DFT results

We ran r2SCAN on LaMg5Rh2 (space group Immm) and found that its elastic constant (C11) is 83.4 GPa, its elastic constant (C12) is 49.9 GPa, its elastic constant (C13) is 43.2 GPa, its elastic constant (C22) is 110 GPa, its elastic constant (C23) is 33.5 GPa and its elastic constant (C33) is 104 GPa. When Mg2Sb (space group I4/mmm) is calculated with r2SCAN, the elastic constant (C11) is 83.2 GPa, the elastic constant (C12) is 23.4 GPa, the elastic constant (C13) is 38.9 GPa, the elastic constant (C33) is 89.6 GPa, the elastic constant (C44) is 14.0 GPa and the elastic constant (C66) is 32.2 GPa. When cupric thiocyanate (space group P-1) is calculated with r2SCAN+rVV10, the elastic constant (C45) is -0.8 GPa, the elastic constant (C46) is 2.0 GPa and the elastic constant (C56) is -1.3 GPa. When Cu2Au6Ge (space group C2/m) is calculated with r2SCAN, the elastic constant (C11) is 150 GPa, the elastic constant (C12) is 138 GPa, the elastic constant (C13) is 119 GPa, the elastic constant (C22) is 173 GPa, the elastic constant (C23) is 131 GPa and the elastic constant (C33) is 155 GPa. We ran r2SCAN on Hf3Cu4Zn2 (space group C2/m) and found that its elastic constant (C11) is 184 GPa, its elastic constant (C12) is 96.0 GPa, its elastic constant (C13) is 110 GPa, its elastic constant (C22) is 239 GPa, its elastic constant (C23) is 101 GPa and its elastic constant (C33) is 158 GPa. We ran r2SCAN on Ca3Zn2Ge4 (space group C2/m) and found that its elastic constant (C11) is 92.1 GPa, its elastic constant (C12) is 47.8 GPa, its elastic constant (C13) is 28.2 GPa, its elastic constant (C22) is 130 GPa, its elastic constant (C23) is 19.3 GPa and its elastic constant (C33) is 125 GPa. We ran r2SCAN on RuGe4P4 (space group P1) and found that its elastic constant (C45) is 11.3 GPa, its elastic constant (C46) is -13.4 GPa and its elastic constant (C56) is -1.3 GPa. When CaNi2RhB (space group P4/mmm) is calculated with r2SCAN, the elastic constant (C11) is 275 GPa, the elastic constant (C12) is 77.6 GPa, the elastic constant (C13) is 82.1 GPa, the elastic constant (C33) is 331 GPa, the elastic constant (C44) is 53.0 GPa and the elastic constant (C66) is 48.4 GPa. When La4Sb2AsP (space group P2/m) is calculated with r2SCAN+rVV10, the elastic constant (C46) is 18.1 GPa. When BiSbF8 (space group P2_1/m) is calculated with r2SCAN+rVV10, the elastic constant (C44) is 15.9 GPa, the elastic constant (C55) is 22.2 GPa, the elastic constant (C66) is 12.8 GPa, the elastic constant (C15) is 3.3 GPa, the elastic constant (C25) is -5.1 GPa and the elastic constant (C35) is 2.0 GPa. When Gd3InN (space group Pm-3m) is calculated with r2SCAN, the elastic constant (C11) is 169 GPa, the elastic constant (C12) is 45.0 GPa and the elastic constant (C44) is 58.8 GPa. We ran r2SCAN on Hf4Co3Rh (space group R-3m) and found that its elastic constant (C11) is 266 GPa, its elastic constant (C12) is 109 GPa, its elastic constant (C13) is 109 GPa, its elastic constant (C33) is 263 GPa, its elastic constant (C44) is 80.1 GPa and its elastic constant (C14) is 2.3 GPa. We ran r2SCAN on Y2Pt2Si3 (space group Cmcm) and found that its elastic constant (C44) is 87.2 GPa, its elastic constant (C55) is 76.3 GPa and its elastic constant (C66) is 79.5 GPa. We ran r2SCAN on NiTi2S4 (space group C2/m) and found that its elastic constant (C44) is 74.8 GPa, its elastic constant (C55) is 64.7 GPa, its elastic constant (C66) is 40.4 GPa, its elastic constant (C15) is -0.9 GPa, its elastic constant (C25) is 9.5 GPa and its elastic constant (C35) is 0.9 GPa. We ran r2SCAN on Pt7SnGe2 (space group I4/mmm) and found that its elastic constant (C11) is 280 GPa, its elastic constant (C12) is 190 GPa, its elastic constant (C13) is 170 GPa, its elastic constant (C33) is 263 GPa, its elastic constant (C44) is 51.4 GPa and its elastic constant (C66) is 104 GPa. When Ni6AlSi (space group P4/mmm) is calculated with r2SCAN, the elastic constant (C11) is 320 GPa, the elastic constant (C12) is 171 GPa, the elastic constant (C13) is 170 GPa, the elastic constant (C33) is 320 GPa, the elastic constant (C44) is 148 GPa and the elastic constant (C66) is 147 GPa. We ran r2SCAN on WRu3 (space group Pmmn) and found that its elastic constant (C44) is 154 GPa, its elastic constant (C55) is 174 GPa and its elastic constant (C66) is 171 GPa. We ran r2SCAN on La3Ga4Sn2 (space group C2/m) and found that its elastic constant (C46) is -3.6 GPa. When Ca2FeIr4Si3 (space group P-4m2) is calculated with r2SCAN, the elastic constant (C11) is 258 GPa, the elastic constant (C12) is 111 GPa, the elastic constant (C13) is 124 GPa, the elastic constant (C33) is 242 GPa, the elastic constant (C44) is 63.8 GPa and the elastic constant (C66) is 89.3 GPa. We ran r2SCAN+rVV10 on TlCuTiTe3 (space group P2_1/m) and found that its elastic constant (C46) is -2.5 GPa. When AgMn2InTe4 (space group I-42m) is calculated with r2SCAN+rVV10 and PBEsol+U, the elastic constant (C11) is 54.2 GPa, the elastic constant (C12) is 38.3 GPa, the elastic constant (C13) is 38.2 GPa, the elastic constant (C33) is 52.4 GPa, the elastic constant (C44) is 17.2 GPa and the elastic constant (C66) is 17.2 GPa. We ran r2SCAN+U on La4NiFe3O12 (space group P-1) and found that its elastic constant (C24) is 9.4 GPa, its elastic constant (C25) is 3.2 GPa, its elastic constant (C26) is 1.2 GPa, its elastic constant (C34) is 3.7 GPa, its elastic constant (C35) is -9.0 GPa and its elastic constant (C36) is -0.2 GPa. We ran r2SCAN+rVV10 on SrSn4Se6 (space group P1) and found that its elastic constant (C24) is -0.5 GPa, its elastic constant (C25) is 1.2 GPa, its elastic constant (C26) is 1.6 GPa, its elastic constant (C34) is -11.6 GPa, its elastic constant (C35) is -0.1 GPa and its elastic constant (C36) is 0.1 GPa. When TaNb5 (space group Cmmm) is calculated with r2SCAN, the elastic constant (C44) is 17.3 GPa, the elastic constant (C55) is 25.8 GPa and the elastic constant (C66) is 59.5 GPa.